Simulation summary

Formula; Symmetry; Theory; Result
As1 In2 N1; R3m; HSE06; DOS within ~0.2 eV of EF 0.127 states/eV per atom
InGaAs (In content 50%)/InAlAs (In content 62.5%) heterostructure (substrate: InP(001)); -; HSE06 with spin–orbit coupling; "CBO (In0.625Al0.375As relative to In0.5Ga0.5As) 0.335 eV; VBO (In0.5Ga0.5As relative to In0.625Al0.375As) 0.162 eV; computed band gap Eg of In0.5Ga0.5As 0.652 eV; computed band gap Eg of In0.625Al0.375As 1.149 eV"